titanium vanadium sulfide Ti3VS8 (#166) by r2SCAN+rVV10 -> maximum spin moment within an atomic sphere 1.01 Bohr magnetons
calcium ruthenium vanadium oxide CaRuVO6 (#163) by r2SCAN -> maximum spin moment within an atomic sphere 1.53 Bohr magnetons
MnSbO4 (Cmmm) by r2SCAN+U -> maximum spin moment within an atomic sphere 3.37 Bohr magnetons
PuOsB4 (Pbam) by r2SCAN -> maximum spin moment within an atomic sphere 4.30 Bohr magnetons, energy of the lowest competing magnetic order relative to the lowest altermagnetic order -94 meV per magnetic atom
barium actinium manganese sulfide BaAc2MnS5 (#140) by r2SCAN+rVV10 -> maximum spin moment within an atomic sphere 3.99 Bohr magnetons
silver gold fluoride AgAuF5 (#15) by r2SCAN+rVV10 -> maximum spin moment within an atomic sphere 0.44 Bohr magnetons, energy of the lowest competing magnetic order relative to the lowest altermagnetic order -0.8 meV per magnetic atom
A-site-ordered perovskite BaLaCo2O6 by r2SCAN+U -> maximum spin moment within an atomic sphere 2.70 Bohr magnetons
TlNpH2Br8 (#2) by r2SCAN+rVV10 -> maximum spin moment within an atomic sphere 2.39 Bohr magnetons
G-phase Hf6Co16Si7 by r2SCAN -> maximum spin moment within an atomic sphere 1.13 Bohr magnetons, energy of the lowest competing magnetic order relative to the lowest altermagnetic order -61 meV per magnetic atom
Co4Ir3 intermetallic (#139) by r2SCAN -> maximum spin moment within an atomic sphere 2.13 Bohr magnetons
BaGdCuO2(BO3) (#100) by r2SCAN+U -> maximum spin moment within an atomic sphere 6.90 Bohr magnetons, average spin splitting within 1 eV below the valence band maximum 0.017 eV, average spin splitting within 1 eV above the conduction band minimum 0.009 eV, energy of the lowest competing magnetic order relative to the lowest altermagnetic order 0.0 meV per magnetic atom
TlCrGeCl6 (#149) by r2SCAN+U+rVV10 -> maximum spin moment within an atomic sphere 2.73 Bohr magnetons
K3Na3MnBr8 (R-3m) by r2SCAN+U+rVV10 -> maximum spin moment within an atomic sphere 4.60 Bohr magnetons
Zr8Co2Ni (C2/m) by r2SCAN -> maximum spin moment within an atomic sphere 0.45 Bohr magnetons
Na3CmV2O8 (P21/c) by r2SCAN -> maximum spin moment within an atomic sphere 6.37 Bohr magnetons, energy of the lowest competing magnetic order relative to the lowest altermagnetic order -1.1 meV per magnetic atom
niobium vanadium oxide NbV3O8 (#8) by r2SCAN+U -> maximum spin moment within an atomic sphere 1.38 Bohr magnetons
EuTl2 (P63/mmc) by r2SCAN -> maximum spin moment within an atomic sphere 6.95 Bohr magnetons
magnesium manganese titanium nitride Mg2MnTiN4 (#10) by r2SCAN -> maximum spin moment within an atomic sphere 2.60 Bohr magnetons
iron tin fluoride FeSn2F11 (#72) by r2SCAN+U -> maximum spin moment within an atomic sphere 4.09 Bohr magnetons
Sc6MgMn2 (Immm) by r2SCAN -> maximum spin moment within an atomic sphere 3.42 Bohr magnetons
sodium chromium vanadium oxide Na4Cr3VO8 (#166) by r2SCAN+U -> maximum spin moment within an atomic sphere 2.45 Bohr magnetons
titanium selenide Ti2Se3 (#9) by r2SCAN -> maximum spin moment within an atomic sphere 0.50 Bohr magnetons, average spin splitting within 1 eV below the valence band maximum 0.025 eV, average spin splitting within 1 eV above the conduction band minimum 0.026 eV, energy of the lowest competing magnetic order relative to the lowest altermagnetic order 0.2 meV per magnetic atom
Ta6MnFe intermetallic (#139) by r2SCAN -> maximum spin moment within an atomic sphere 1.67 Bohr magnetons
FeAlW2O8 (P-1) by r2SCAN+U -> maximum spin moment within an atomic sphere 3.87 Bohr magnetons, energy of the lowest competing magnetic order relative to the lowest altermagnetic order -41 meV per magnetic atom
TaSe2 (Fmm2) by r2SCAN+rVV10 -> maximum spin moment within an atomic sphere 0.40 Bohr magnetons
scandium iron ruthenium carbide ScFe2RuC (#123) by r2SCAN -> maximum spin moment within an atomic sphere 2.00 Bohr magnetons, energy of the lowest competing magnetic order relative to the lowest altermagnetic order -163 meV per magnetic atom
calcium manganese titanium nitride CaMnTi2N4 (#63) by r2SCAN -> maximum spin moment within an atomic sphere 2.37 Bohr magnetons
TiNb6Mn2 intermetallic (#12) by r2SCAN -> maximum spin moment within an atomic sphere 3.10 Bohr magnetons
HfTi3Nb2 (C2/m) by r2SCAN -> maximum spin moment within an atomic sphere 0.81 Bohr magnetons
thallium iron iridium oxide Tl2FeIrO6 (#148) by r2SCAN+U -> maximum spin moment within an atomic sphere 3.96 Bohr magnetons
rubidium vanadium sulfide Rb5V2S6 (#15) by r2SCAN+rVV10 -> maximum spin moment within an atomic sphere 1.18 Bohr magnetons, average spin splitting within 1 eV below the valence band maximum 0.007 eV, average spin splitting within 1 eV above the conduction band minimum 0.012 eV, energy of the lowest competing magnetic order relative to the lowest altermagnetic order -0.2 meV per magnetic atom
Tl3InU2Se6 (C2/m) by r2SCAN+rVV10 -> maximum spin moment within an atomic sphere 2.45 Bohr magnetons